Compound; Symmetry; Case; Theory; Remark; Computed energy band gap [eV]
AgCuHgGeTe₄; I-4; -; r²SCAN; without spin-orbit coupling; 0.0
MnF₂Cl₂; P2/c; at a pressure of 4.5 GPa; GW (G0W0@HSE06); -; 3.1
TlAcS₂; R-3m; -; HSE06; -; 2.8
VMnNi₁₄; P4/mmm; -; r²SCAN; -; 0.0